Calculated properties

| Formula | Space group | System | Method | Remark | Magnetic moment [μB/atom] |
|---|---|---|---|---|---|
| Zr$_6$O$_2$N$_5$ | R$\bar{3}$m | - | r2SCAN | - | 0.00 |
| Ho2O3 | C2/m | - | r2SCAN+rVV10 | 4f moments left out | 0.00 |
| LaYScMg | F$\bar{4}$3m | - | r2SCAN | - | 0.07 |
| Sr$_2$MnZrO$_6$ | Fm$\bar{3}$m | - | r2SCAN+U | - | 0.00 |
| CoNb$_4$C$_2$S$_4$ | P2/m | - | r2SCAN | - | 0.00 |
| Sc$_2$Co$_{12}$As$_7$ | P$\bar{6}$ | - | r2SCAN | - | 0.44 |
| Ba$_3$EuBr$_8$ | I4/mmm | - | r2SCAN+rVV10 | - | 0.58 |
| BaSr$_2$NiO$_4$ | C2/c | - | HSE06 | - | 0.25 |
| CoHgF2 | R-3m | spins up-up-down-down | PBEsol | - | 0.00 |
| Li$_3$Nb$_6$O$_{11}$ | P$\bar{3}$m1 | - | r2SCAN | - | 0.15 |
| (BF$_3$)(SOClF)(CF$_4$)$_2$ | P1 | - | r2SCAN+D4 | - | 0.00 |
| Pr$_3$Rh$_7$Pd$_2$ | R$\bar{3}$m | - | r2SCAN | 4f moments left out | 0.00 |
| LaCoGe$_2$ | Cmcm | - | r2SCAN | - | 0.00 |
| TaRh6Sb | Pmmn | - | r2SCAN | - | 0.00 |
| Co$_3$NiAl$_2$ | Cm | -0.8% biaxial strain in the (100) plane | PBEsol | - | 0.40 |
| Al$_{17}$O$_{21}$N$_3$ | Cm | - | r2SCAN+rVV10 | - | 0.00 |
| ecandrewsite (ZnTiO$_3$) | - | - | PBE0 | - | 0.00 |
| SnNb$_3$(PO$_4$)$_6$ | R3 | - | r2SCAN | - | 0.03 |
| VRuPt$_3$ | C2/m | - | r2SCAN | - | 0.00 |
| ScNiGa5 | P4/mmm | - | r2SCAN+rVV10 | - | 0.00 |
| ScFeC$_2$ | Amm2 | - | HSE03 | - | 0.52 |
| C14H20CuF12N2O2 | P2/c | at 1.5 GPa | r2SCAN+D3(BJ) | - | 0.02 |
| Y$_3$C$_4$ | P4/mnc | - | r2SCAN | - | 0.00 |
| BiTeOF$_7$ | P$\bar{1}$ | - | HSE06 | - | 0.00 |
| TiCrN$_2$ | C2/m | - | PBEsol | - | 0.51 |
| K$_2$Ga$_3$ | I4/mmm | - | r2SCAN+rVV10 | - | 0.00 |
| SiSe | P2$_1$/c | - | r2SCAN+rVV10 | - | 0.00 |
| ZnScGaO$_4$ | R3m | - | r2SCAN+rVV10 | - | 0.00 |
| MnP-type IrSi | Pnma | - | BEEF-vdW | - | 0.00 |
| Fe(H$_2$PO$_4$)$_2$·2H$_2$O | P2$_1$/c | - | r2SCAN+U+rVV10 | - | 0.00 |
| ZrSnF6 | P2/c | - | r2SCAN+rVV10 | - | 0.00 |
| Hg$_3$Ni$_3$PdO$_8$ | C2/m | - | r2SCAN+U | - | 0.00 |